{"formula": "GaCsSe₂", "sg": "C2/c", "xc": "HSE06", "cell volume V [Å³]": 576.3, "number of atoms in the cell": 16}
{"formula": "AuPdY₂", "sg": "Fm-3m", "xc": "PBE", "unit cell volume [Å³]": 361.8, "number of formula units Z": 4}
{"formula": "PdRuGe₂", "sg": "Pmn2₁", "xc": "MACE-MPA-0 (machine-learned potential)", "unit cell volume [Å³]": 125.5, "number of atoms in the cell": 8}
{"formula": "TlSbAs4S2", "sg": "Pc", "xc": "r2SCAN+rVV10", "conventional cell volume [Å³]": 405.4, "number of atoms in the cell": 16, "volume per atom [Å³]": 25.34}
{"formula": "In₂Ir₄GdSi₄", "sg": "I-42m", "xc": "PBE+U", "cell volume V [Å³]": 401.5, "number of atoms in the cell": 22}
{"formula": "B₃AsPSb", "sg": "Cm", "xc": "r²SCAN", "volume of the conventional unit cell [Å³]": 171.4, "number of formula units Z": 2}
{"formula": "Sc₂Ba₃O₅Te", "sg": "P4/mmm", "xc": "r²SCAN", "cell volume [Å³]": 209.8, "number of atoms in the cell": 11}
{"formula": "AuTa₄", "sg": "I4/m", "xc": "PBEsol", "conventional cell volume (Z = 2) [Å³]": 175.2}
{"formula": "CuCa₂Li₇N₄", "sg": "Imm2", "xc": "r²SCAN", "unit-cell volume [Å³]": 354.5, "number of formula units Z": 2}
{"formula": "NaTa2Mo2C4F", "sg": "P4/nmm", "xc": "r²SCAN", "unit-cell volume (20 atoms) [Å³]": 221.8}
{"formula": "strontium manganite", "sg": "P6₃/mmc", "xc": "LDA+U", "remark": "not the ground state", "unit-cell volume (10 atoms) [Å³]": 118.7}
{"formula": "AlNi₃La₃", "sg": "Cmcm", "xc": "r2SCAN+rVV10", "conventional cell volume (28 atoms) [Å³]": 591.4, "volume per atom [Å³]": 21.12}